Computed values

## Na3Sm2TbTe6 (space group C2/m)
r2SCAN+rVV10 results
unit-cell volume: 762.5 Å³
number of atoms in the cell: 24

## Hf2ZrAuN (space group P4/mmm)
PET-OMat-S (machine-learned potential) results
unit cell volume (Z = 1): 86.39 Å³

## trigonal Mn3TiTe4 (space group No. 164)
r2SCAN results
volume of the conventional unit cell: 195.4 Å³
number of formula units Z: 1

## cubic AgMg3Se4 (space group No. 221)
r2SCAN results
cell volume V: 164.2 Å³
number of formula units Z: 1
volume per atom: 20.53 Å³

## hexagonal YMg3Pd2 (space group No. 191)
r2SCAN results
cell volume V: 119.8 Å³
number of formula units Z: 1

## rhombohedral TaIrRuAl (space group No. 160)
N12 results
unit cell volume (hexagonal axes): 175.7 Å³
number of formula units Z: 3

## tetragonal Ir5Zn2GaB2 (space group No. 127)
r2SCAN results
volume of the conventional unit cell: 253.2 Å³
number of atoms in the cell: 20

## monoclinic BeZnSe2 (space group No. 8)
r2SCAN results
unit-cell volume (Z = 4): 317.3 Å³
volume per atom: 19.83 Å³

## rhombohedral PdNi6 (space group No. 148)
MACE-MPA-0 (machine-learned potential) results
unit cell volume (hexagonal axes, Z = 3): 244.0 Å³
volume per atom: 11.62 Å³

## CdTe (space group Cm)
PBEsol results
unit cell volume: 410.1 Å³
number of formula units Z: 6
volume per atom: 34.17 Å³

## orthorhombic TaNiPdAu (space group No. 22)
r2SCAN results
unit cell volume: 237.4 Å³
number of formula units Z: 4

## BaLaFe2O6 (space group Fm-3m)
SevenNet-0 (machine-learned potential) results
cell volume (40 atoms): 503.0 Å³

## tetragonal Au2AgSb (space group No. 123)
MS0 results
unit cell volume: 74.63 Å³
number of atoms in the cell: 4

## orthorhombic K2AuBr3Cl (space group No. 38)
r2SCAN+SOC results
volume of the unit cell (14 atoms): 461.9 Å³

## monoclinic RbLiCoCl4 (space group No. 11)
r2SCAN+U+rVV10 results
unit-cell volume: 346.8 Å³
number of atoms in the cell: 14

## tetragonal BaTeO4 (space group No. 88)
PBEsol results
cell volume: 399.5 Å³
number of formula units Z: 4
volume per atom: 16.65 Å³